First-principles data

crystal, space group, functional, result
CsK4CuSb2, R-3m, r²SCAN+rVV10, splitting of the top two valence bands 0.00 eV
C24H20FeN10O2, P-1, r²SCAN+rVV10, stiffness coefficient c44 21.6 GPa; stiffness coefficient c55 9.2 GPa; stiffness coefficient c66 13.7 GPa; stiffness coefficient c14 -4.8 GPa; stiffness coefficient c15 1.9 GPa; stiffness coefficient c16 -7.5 GPa
Ni5InSe, P4/mmm, r²SCAN, net magnetic moment μ 0.00 μ_B/atom
Ca2ScNi9, R-3m, r²SCAN, magnetic moment at the Ca site -0.05 Bohr magnetons; magnetic moment at the Sc site -0.11 Bohr magnetons